DFT results

When CuPd$_{2}$Sb in P$\bar{6}$m2 is calculated with PW91, the conventional cell volume (Z = 1) is 75.45 Å³.
When H$_{2}$HgNBr in Pmma is calculated with HSE06+D3, the cell volume V (Z = 2) is 165.8 Å³ and the volume per atom is 16.58 Å³.
When Ca$_{2}$SeTe in R3m is calculated with DFT (r2SCAN), the unit-cell volume (hexagonal axes) is 474.2 Å³ and the number of formula units Z is 3.
We ran DFT-PBEsol on LuScO$_{3}$ in P3m1 and found that its unit-cell volume (5 atoms) is 57.73 Å³.
When CaHe$_{2}$TiF$_{6}$ in Fm$\bar{3}$m is calculated with DFT (LDA), the cell volume is 532.5 Å³ and the number of atoms in the cell is 40.
When Ga$_{4}$HgSb$_{4}$Te in R3m is calculated with DFT-PBEsol, the unit cell volume (hexagonal axes, 30 atoms) is 888.5 Å³ and the volume per atom is 29.62 Å³.
We ran DFT (r2SCAN) on ZnBr$_{3}$ in C2 and found that its unit cell volume (16 atoms) is 530.3 Å³.
We ran r²SCAN+rVV10 on Zr$_{5}$Lu$_{2}$O$_{13}$ in I$\bar{4}$m2 and found that its volume of the conventional unit cell (40 atoms) is 476.0 Å³ and its volume per atom is 11.90 Å³.
When L12 Zn$_{3}$Nb is calculated with rVV10, the conventional cell volume is 61.90 Å³ and the number of formula units Z is 1.
When AlIn$_{3}$Sb$_{2}$As$_{2}$ in C2 is calculated with DFT (r2SCAN), the unit-cell volume is 481.7 Å³, the number of atoms in the cell is 16 and the volume per atom is 30.11 Å³.
We ran HSE06+D3 on ZnTl$_{2}$Te$_{2}$ in P$\bar{4}$m2 and found that its unit cell volume is 150.2 Å³ and its number of atoms in the cell is 5.
We ran DFT (r2SCAN) on Cu$_{2}$PuSi$_{2}$ in I4/mmm and found that its volume of the conventional unit cell is 158.6 Å³ and its number of atoms in the cell is 10.